formula; theory; remark; result
P42/mnm V8N(110) on Ima2 Ba2In2O5(100); r2SCAN+rVV10; this method failed a lab check: work of separation; ideal work of separation (W_sep) 3.87 J/m²
P63/mmc AuSn(10-10) on Cmcm ZrSi2(021); r2SCAN+rVV10; -; "ideal work of separation (W_sep) 1.60 J/m²; d_min (film–substrate) 2.40 Å; work function of AuSn minus that of ZrSi₂ -0.554 eV"
Y₃Al₅O₁₂(100) [Ia3̄d] covered by ZnGa₂Te₄(100) [I4̄]; r2SCAN+rVV10; -; "ideal work of separation (W_sep) 0.57 J/m²; d_min (film–substrate) 1.76 Å; dipole potential step across the interface 0.39 eV"
P63/mmc Tb(10-10) on Pnma PdSi(011); r2SCAN+rVV10; -; "ideal work of separation (W_sep) 3.86 J/m²; d_min (film–substrate) 2.85 Å; work function of Tb minus that of PdSi -1.39 eV"
TeO₂(101) [P4₁2₁2] covered by In(110) [I4/mmm]; r2SCAN+rVV10; this method failed a lab check: work of separation; ideal work of separation (W_sep) 0.539 J/m²
LaInO₃(100) [Pnma] covered by TiAl(001) [P4/mmm]; r2SCAN+rVV10; this method failed a lab check: work of separation; ideal work of separation (W_sep) 3.81 J/m²
ZnTe(110) [F4̄3m] covered by Si₃N₄(112̄0) [P6₃/m]; r2SCAN+rVV10; -; "ideal work of separation (W_sep) 1.17 J/m²; d_min (film–substrate) 1.94 Å; dipole potential step across the interface 1.89 eV"
ZnTe(110) [F4̄3m] covered by BiInO₃(010) [Pna2₁]; r2SCAN+rVV10; -; "ideal work of separation (W_sep) 1.00 J/m²; d_min (film–substrate) 1.94 Å; dipole potential step across the interface -0.29 eV"
CdCN₂(011̄2) [R3̄m] covered by CaO(100) [Fm3̄m]; r2SCAN+rVV10; -; "ideal work of separation (W_sep) 0.975 J/m²; d_min (film–substrate) 2.35 Å; dipole potential step across the interface -1.15 eV"
Ba₄As₂O(001) [I4/mmm] covered by Nb₅Si₃(100) [I4/mcm]; r2SCAN+rVV10; this method failed a lab check: work of separation; ideal work of separation (W_sep) 1.62 J/m²
ScAl₃N₄(010) [Cm] [wurtzite (11-20)] covered by ScAl₃C₃(0001) [P6₃/mmc]; r2SCAN+rVV10; -; "ideal work of separation (W_sep) 2.21 J/m²; d_min (film–substrate) 1.97 Å; dipole potential step across the interface -1.19 eV"
YSF(0001) [P6₃/mmc] covered by Zr₅Te₄(100) [I4/m]; r2SCAN+rVV10; this method failed a lab check: work of separation; ideal work of separation (W_sep) 0.757 J/m²
Sr₂GeSe₄(010) [Ama2] covered by RuAl(110) [Pm3̄m]; r2SCAN+rVV10; this method failed a lab check: work of separation; ideal work of separation (W_sep) 1.43 J/m²
ZnTe(100) [F4̄3m] covered by BaHCl(001) [P4/nmm]; r2SCAN+rVV10; -; "ideal work of separation (W_sep) 0.450 J/m²; d_min (film–substrate) 2.58 Å; dipole potential step across the interface -0.426 eV"
F-43m CdSe(110) on Cmc21 Mg2PN3(100); r2SCAN+rVV10; -; "ideal work of separation (W_sep) 0.619 J/m²; d_min (film–substrate) 2.27 Å; dipole potential step across the interface 1.70 eV"
B₆O(101̄1) [R3̄m] covered by GeO₂(101) [P4₂/mnm]; r2SCAN+rVV10; -; "ideal work of separation (W_sep) 3.62 J/m²; d_min (film–substrate) 1.42 Å; dipole potential step across the interface -0.43 eV"
LiF(100) [Fm3̄m] covered by Y₂BiO₂(001) [I4/mmm]; r2SCAN+rVV10; this method failed a lab check: work of separation; ideal work of separation (W_sep) 0.206 J/m²
RbCaF₃(110) [Pm3̄m] covered by CuAl₂(211) [I4/mcm]; r2SCAN+rVV10; this method failed a lab check: work of separation; ideal work of separation (W_sep) 0.87 J/m²
PtGe(101) [Pnma] covered by Cr(111) [Im3̄m]; r2SCAN+rVV10; -; "ideal work of separation (W_sep) 3.71 J/m²; d_min (film–substrate) 2.47 Å; work function of Cr minus that of PtGe -1.13 eV"
MnF₂(100) [P4₂/mnm] covered by Ti₃AlN(110) [Pm3̄m]; r2SCAN+rVV10; this method failed a lab check: work of separation; ideal work of separation (W_sep) 2.19 J/m²
TiO₂(101) [I4₁/amd] covered by SnSe₂(0001) [P3̄m1]; r2SCAN+rVV10; -; "ideal work of separation (W_sep) 0.268 J/m²; d_min (film–substrate) 2.96 Å; dipole potential step across the interface -0.144 eV"
Pd(111)/MoO₂(010); r2SCAN+rVV10; -; "separation work 1.39 J/m²; work of adhesion (limited to the metal's work of cohesion) 1.39 J/m²; wetting angle 105 °; interfacial distance 1.71 Å"
BaMg₂Bi₂(0001) [P3̄m1] covered by Nb₅Se₄(110) [I4/m]; r2SCAN+rVV10; this method failed a lab check: work of separation; ideal work of separation (W_sep) 0.75 J/m²
Te₂O₅(001) [P2₁] covered by InGaN₂(110) [Pmc2₁] [wurtzite (10-10)]; r2SCAN+rVV10; -; "ideal work of separation (W_sep) 1.18 J/m²; d_min (film–substrate) 1.91 Å; dipole potential step across the interface -1.08 eV"